DFT results

With r²SCAN+rVV10, we obtain for Ag4CdGe2S7(010) [Cc] (remark: perhaps lowered by a distortion) a surface energy per unit area of 0.6 J m⁻².
Calculations on the (010) surface of RhBi2 [P21/c] (13.6 Å film) with WC (remark: doubtful: it includes the strain energy of another functional's geometry) yield a surface energy per unit area of 0.9 J m⁻².
Calculations on cadmium diarsenide(321) [I4122] with r²SCAN+rVV10 yield a surface energy per unit area of 0.7 J m⁻².
With DFT (r2SCAN), we obtain for the (112) surface of CaPtIn2 [Cmcm] a surface energy per unit area of 0.9 J m⁻².
Calculations on In3(PO4)2(100) [I-43d] (outermost layer half a layer of O, subsurface P, 2 O, 3 In, 2 O, P, 4 O and P) with DFT (r2SCAN) yield a surface energy per unit area of 0.8 J m⁻².
Calculations on Cd2HgTe3(010) [Cc] (slab thickness = 6.9 Å) with DFT (r2SCAN) yield a surface energy per unit area of 0.2 J m⁻².
With DFT (r2SCAN), we obtain for the (111) surface of GaVO4 [Cmcm] a surface energy per unit area of 0.8 J m⁻².
With SevenNet-l3i5 (machine-learned potential), we obtain for ZrCo2P2(11-20) [P-3m1] (slab thickness = 5.4 Å) a surface energy per unit area of 1.8 J m⁻².
Calculations on CrB-type zirconium monosilicide(101) with DFT (PBEsol) yield a surface energy per unit area of 1.8 J m⁻².
With r²SCAN+rVV10, we obtain for hexagonal antiperovskite Ba3SbN(10-10) (outermost layer Sb, subsurface Ba) a surface energy per unit area of 0.6 J m⁻².
With DFT (r2SCAN), we obtain for Ba2Pd2Ga3(001) [C2/m] (outermost layer half a layer of Ga, subsurface Pd) a surface energy per unit area of 0.7 J m⁻².
Calculations on GeSi7(001) [P1] with DFT (r2SCAN) (remark: may be polar) yield a surface energy per unit area of 1.6 J m⁻².
With r²SCAN+rVV10, we obtain for CsCuMgTe3(100) [Cmcm] a surface energy per unit area of 0.2 J m⁻².
Calculations on PbCdBr4(105) [I41/a] with r²SCAN+rVV10 (remark: perhaps lowered by a distortion) yield a surface energy per unit area of 0.3 J m⁻².
Calculations on magnesium tantalate(02-21) [P321] with DFT (r2SCAN) yield a surface energy per unit area of 1.5 J m⁻².
With DFT (r2SCAN), we obtain for the (02-21) surface of Y3Ag2Al7 [R-3m] a surface energy per unit area of 1.3 J m⁻².
With r²SCAN+rVV10, we obtain for Na4InGa3Bi2Sb14(001) [Pm] a surface energy per unit area of 0.5 J m⁻².
With DFT (r2SCAN), we obtain for the (001) surface of LiTbO2 [Pnma] (ending in Li over half a plane of O, O and Tb) a surface energy per unit area of 1.2 J m⁻².
With r²SCAN+rVV10, we obtain for InSn2Cl5(001) [I4/mcm] a surface energy per unit area of 0.2 J m⁻².
Calculations on the (001) surface of chalcopyrite MgSnAs2 [I-42d] with r²SCAN+rVV10 yield a surface energy per unit area of 0.9 J m⁻².
With r²SCAN+rVV10, we obtain for BaAu2GeTe4(001) [I222] (outermost layer AuTe2, subsurface BaGe) a surface energy per unit area of 0.4 J m⁻².
With DFT (r2SCAN), we obtain for BiAlO4(010) [Cmmm] (outermost layer O, subsurface BiAlO2) a surface energy per unit area of 0.9 J m⁻².
Calculations on Cu4HfTe4(100) [P-43m] with r²SCAN+rVV10 (remark: may be polar) yield a surface energy per unit area of 1.1 J m⁻².
Calculations on V5B6(114) [I41/amd] with DFT (r2SCAN) yield a surface energy per unit area of 3.3 J m⁻².
With DFT (r2SCAN), we obtain for AlIrO3(10-16) [P63/mmc] (remark: may be polar) a surface energy per unit area of 2.3 J m⁻².
Calculations on Ta3GeSi5(001) [C2] (slab thickness = 13.2 Å) with DFT (r2SCAN) yield a surface energy per unit area of 2.5 J m⁻².
Calculations on Sr4SnSe5(110) [I4] (outermost layer half a layer of SnSe, subsurface SrSe) with r²SCAN+rVV10 yield a surface energy per unit area of 0.6 J m⁻².
With DFT (r2SCAN), we obtain for Ba2SrWO6(010) [C2/m] (slab thickness = 9.0 Å) a surface energy per unit area of 1.0 J m⁻².
Calculations on Ag8InGa7Se8S8(010) [P1] with DFT (r2SCAN) yield a surface energy per unit area of 0.4 J m⁻².
With DFT (r2SCAN), we obtain for the (100) surface of NaGdO2 [I41/amd] (ending in NaGdO2 over NaGdO2) a surface energy per unit area of 0.8 J m⁻².
With DFT (r2SCAN), we obtain for MgAu2Ga(11-20) [P63/mmc] a surface energy per unit area of 1.0 J m⁻².
With DFT (r2SCAN), we obtain for the (0001) surface of NbCr2C2 [R-3m] a surface energy per unit area of 1.6 J m⁻².